We ran r2SCAN on the (100) surface plane of tetragonal SrZnPF [P4/nmm, No. 129] (SrZnPF termination above SrZnPF) and found that its outward relaxation of surface Sr atoms relative to the slab center is -0.17 Å, its outward relaxation of surface Zn atoms relative to the slab center is -0.26 Å, its outward relaxation of surface P atoms relative to the slab center is 0.03 Å and its outward relaxation of surface F atoms relative to the slab center is 0.14 Å.

When tetragonal MnFeGa [I4mm, No. 107] is calculated with r2SCAN, the Ga 4p electron count per atom (filled states) is 2.7 and the occupied Ga 4p band center relative to the Fermi level is -3.82 eV.

When alpha-Zr<sub>2</sub>N<sub>2</sub>S is calculated with PBEsol, the calculated minimum direct band gap is 1.550 eV.

We ran PET-OMAD-S+D3(BJ) (machine-learned potential) on a two-dimensional crystal of monoclinic ZrSn<sub>4</sub>S<sub>10</sub> [C2/m, No. 12] (1L) and found that its energy of cleavage is 0.51 J/m2.

We ran r²SCAN+rVV10 on monoclinic WO(SO<sub>4</sub>)<sub>2</sub> [P2<sub>1</sub>/c, No. 14] and found that its principal EFG component V<sub>zz</sub> at the W site is -9.96 ×10²¹ V/m² and its quadrupole asymmetry parameter for tungsten is 0.65.

We ran r2SCAN on Y6GaAl5 [Cmmm] and found that its bare intraband plasma frequency ħω_p is 3.74 eV, its lowest-energy plasmon is 13.71 eV, its localized surface plasmon resonance quality factor −ε<sub>1</sub>/ε<sub>2</sub> at 633 nm is 0.06, its solar absorptance of an opaque sample is 41 %, its T<sub>lum</sub> (film thickness 10 nm) is 16 % and its energy width ΔE of the hyperbolic window is 0.00 eV.

We ran r²SCAN+SOC on cubic ZnIr<sub>2</sub>Se<sub>4</sub> [Fd-3m, No. 227] (remark: The undoped crystal's own electrons and holes change the coefficient by 10 μV/K or more up to 10¹⁸ per cm³ at 600 K and up to 10¹⁹ at 900 K, and the second set's often at heavier doping and lower temperature too. Those values, of which some even have their sign reversed, hang on the gap, and on giving electrons and holes the same relaxation time. r2SCAN usually makes a gap too narrow. HSE06 gives these bands a gap of 1.59 eV) and found that its intrinsic charge-carrier density (n<sub>i</sub>, 600 K) is 5.3e+16 per cm³ and its intrinsic charge-carrier density (n<sub>i</sub>, 900 K) is 1.8e+18 per cm³.

When monoclinic Sr<sub>4</sub>Ni<sub>4</sub>Sn<sub>2</sub>Si<sub>5</sub>Ge [Cm, No. 8] is calculated with PBEsol, the formation enthalpy is -0.54 eV atom⁻¹.

We ran r2SCAN on K2NiF4-type Rb<sub>2</sub>ZnF<sub>4</sub> and found that its formation enthalpy is -2.86 eV atom⁻¹.

We ran r2SCAN on tetragonal ZrNb<sub>2</sub>Ga<sub>2</sub> [P4/mbm, No. 127] and found that its ρλ along the worst axis is 20.5 ×10⁻¹⁶ Ω m².

When NaEuTiNbO6F [Imma] is calculated with r2SCAN, the m<sub>e</sub>* (DOS) is 3.9 m_e, the 300 K effective density of conduction-band states N<sub>C</sub> is 1.9e+20 per cm³, the energy separation to the next conduction band of the same spin is 0.02 eV, the absolute energy difference between the majority- and minority-spin conduction band edges is 2.87 eV, the hole mass is 2.1 m_e and the density-of-states mass m<sub>d</sub>* for holes is 2.6 m_e.

When orthorhombic MnUO<sub>4</sub> [Imma, No. 74] is calculated with HSE06, the clamped-ion dielectric permittivity ε(∞) is 5.05, the refractive index is 2.25, the birefringence Δn is 0.278, the reflectivity below the band gap is 0.147 and the electronic polarizability α<sub>e</sub> is 10.7 Å³ per formula unit.